formula, symmetry, method, result
HfTa2Sb, Cmcm, GGA-PBEsol, volume of the unit cell (16 atoms) 312.5 Å³
SnSiPAs, "R3m, rhombohedral", DFT-LDA, volume of the unit cell (hexagonal axes) 257.3 Å³; number of formula units Z 3; volume per atom 21.45 Å³
C26H36Br2N4O6, "P-1, triclinic", r2SCAN+rVV10, volume of the unit cell 663.8 Å³; number of formula units Z 1
Ba2ZrTiO6, "Fm-3m, cubic", DFT-LDA, volume of the unit cell 532.2 Å³; number of formula units Z 4